First-principles data

Ga5P3Se3 (Pmm2), point defect Se_P, at (0, 0.17, 0.25), Wyckoff 2g, synthesis conditions most conducive to this defect
functional: r2SCAN with HSE06 band edges
remark: further charges may be stable
midgap formation energy: 0.79 eV

BaZnF4 (Cmc21), Zn vacancy, in the growth that favours it most
functional: r2SCAN with HSE06 band edges
remark: further charges may be stable
midgap formation energy: -1.83 eV

barium hexathiohypodiphosphate (P2_1/c), point defect Cl_S, 4e (0.14, 0.21, 0.96), under optimal growth conditions for forming this defect
functional: r2SCAN+rVV10 with HSE06 band edges
midgap formation energy: 1.38 eV

magnesium oxide, point defect Pt_i, under the most favorable growth conditions for the defect
functional: r2SCAN with HSE06 band edges
remark: further charges may be stable
midgap formation energy: 10.54 eV

ordered Mg0.2Cd0.8S (I-4), point defect F_S, at (0.1, 0.81, 0.76), Wyckoff 8g, synthesis conditions most conducive to this defect
functional: r2SCAN+rVV10 with HSE06 band edges
remark: further charges may be stable
midgap formation energy: 1.31 eV

AgBaO₉P₃ (P2₁2₁2₁), terbium incorporated on the silver sublattice, growth conditions most conducive to defect formation
functional: r2SCAN with HSE06 band edges
remark: further charges may be stable
midgap formation energy: 3.98 eV

ordered CuAlTe1.5S0.5 (C2), point defect Vac_Te, Wyckoff position 2a at (0, 0.73, 0), chemical potentials most favourable to the defect
functional: r2SCAN+rVV10 with HSE06 band edges
remark: further charges may be stable
midgap formation energy: 2.79 eV

BeO (P42/mnm), Co on Be's site, in the growth that favours it most
functional: r2SCAN with HSE06 band edges
midgap formation energy: 1.55 eV

CdAsP (I2_12_12_1), point defect Se_P, under the most favorable growth conditions for the defect
functional: r2SCAN with HSE06 band edges
midgap formation energy: 0.83 eV

ZnSnSbAs (Cc), point defect Vac_As, under the most favorable growth conditions for the defect
functional: r2SCAN+rVV10 with HSE06 band edges
midgap formation energy: 1.22 eV

CaTe3O8 (C2/c), F on O's site, site 8f at 0.1 0.24 0.12, in the growth that favours it most
functional: r2SCAN with HSE06 band edges
midgap formation energy: 0.46 eV

Ba2LaAg5S6 (C2/m), Ba on Ag's site, site 4i at 0.36 0 0.04, in the growth that favours it most
functional: r2SCAN with HSE06 band edges
midgap formation energy: 1.04 eV

Cu3Ga3Te4Se2 (C2), point defect Si_Ga, Wyckoff 4c, x = 0.12, y = 1.0, z = 0.86, in the chemical potential limit that most favors the defect
functional: r2SCAN+rVV10 with HSE06 band edges
midgap formation energy: 0.79 eV

zirconium trisulfide (P2_1/m), point defect As_S, 2e (0.03, 0.25, 0.83), under optimal growth conditions for forming this defect
functional: r2SCAN+rVV10 with HSE06 band edges
midgap formation energy: 1.40 eV

Ba3AlF9 (Pnma), point defect S_F, Wyckoff 4c, x = 0.36, y = 0.25, z = 0.65, in the chemical potential limit that most favors the defect
functional: r2SCAN with HSE06 band edges
remark: further charges may be stable
midgap formation energy: 1.56 eV

K2Zn(H2P2O7)2·2H2O (P-1), point defect O_i, under the most favorable growth conditions for the defect
functional: r2SCAN with HSE06 band edges
midgap formation energy: 2.31 eV